DFT results

Crystal, Space group, System, Method, Remark, Result
LiF(100)/CuBS2(110) junction, -, -, r²SCAN+rVV10 with HSE06 band edges, -, VBM of LiF relative to CuBS2 -3.17 eV; CBM of LiF relative to CuBS2 5.95 eV
stannite CuZn2GaSe4, -, -, r²SCAN, -, per-atom electron population of the occupied Cu(3d) states 9.8; occupied Cu 3d band center relative to the valence band maximum -1.42 eV; per-atom electron population of the occupied Zn(3d) states 10; occupied Zn 3d band center relative to the valence band maximum -7.12 eV; per-atom electron population of the occupied Ga(4s) states 1.0; occupied Ga 4s band center relative to the valence band maximum -7.94 eV
Mg1 Se4 Y2, "Fd-3m, no. 227", "hydrogen interstitial defect, in the growth environment that most promotes this defect", r²SCAN+rVV10 with HSE06 band edges, -, energy of defect formation with the Fermi level at the gap centre 1.47 eV
Au1 Cd1 Cs1 Te2, "Cmme, no. 67", -, r²SCAN+rVV10, -, E_hull 6 meV per atom; E_coh per atom 2.87 eV per atom; crystallographic density Dx 6.49 g cm⁻³; DFT+SOC formation energy -0.669 eV per atom
rhombohedral Bi2Te3, "R-3m, no. 166", -, strained cells' stresses (r²SCAN+rVV10), -, longitudinal modulus M passed to AMSET 54 GPa
H6 Pu2 Tc1, "Fm-3m, no. 225", -, r²SCAN, -, Js 1.31 T; spin polarization at the Fermi level 100 %
Ba1 Ir2 Mg2, "I4/mmm, no. 139", -, r²SCAN, -, absorptive part of the interband relative permittivity at 3 eV 17; absorptive part of the interband relative permittivity at 5 eV 4.8
MnSAt, Pmmn, -, r²SCAN+rVV10, -, per-atom electron population of the occupied Mn(3d) states 5.3; occupied Mn 3d band center relative to the Fermi level -3.39 eV; per-atom electron population of the occupied S(3p) states 4.8; occupied S 3p band center relative to the Fermi level -3.55 eV; per-atom electron population of the occupied At(6p) states 5.2; occupied At 6p band center relative to the Fermi level -2.21 eV
Al1 Ga2 P1 Sb2, "I-4m2, no. 119", -, HSE06, -, conduction-band effective mass 0.21 m_e
PuTiF7, P21, -, r²SCAN+U, -, local magnetic moment on Pu 4.37 μB; local magnetic moment on Ti 0.03 μB
rhombohedral LaOF, "R-3m, no. 166", (0001) slab, r²SCAN, -, surface IP 6.00 eV
Ba6BiP2Br3, C2/m, -, r²SCAN+rVV10, -, Ba–P nearest-neighbor distance 3.18 Å; Ba–Bi nearest-neighbor distance 3.37 Å; Ba–Br nearest-neighbor distance 3.41 Å
Ca3Al2O6, I4/mmm, -, rigid-ion Morse (force field), -, B0 151 GPa
Rb2CoCl4, Pnma, "(001) surface, ending in Rb over 2 Cl, from the bulk band edges", r²SCAN+U+rVV10, -, E_vac − E_CBM 2.62 eV
Mg1 O6 V3, "P1, no. 1", -, r²SCAN+U and HSE06, signs depend on the cell's orientation, piezoelectric strain constant d11 -0.7 pC/N; piezoelectric strain constant d12 -5.6 pC/N; piezoelectric strain constant d13 0.2 pC/N; piezoelectric strain constant d14 7.5 pC/N; piezoelectric strain constant d15 4.9 pC/N; piezoelectric strain constant d16 -9.0 pC/N
Ir1 Nd1 Si3, "I4mm, no. 107", lattice fixed to that of NdCoSi3, PBEsol+SOC, -, total magnetic moment per atom 0.63 μB/atom